Calculations on Hg₄C₄PN₇ in P1 with rVV10 (remark: doubtful: the cell and its end members may not have kept one structure) yield a formation energy referenced to the P21/c phases of HgCN₂ and HgCP₂ of -41.26 meV atom⁻¹.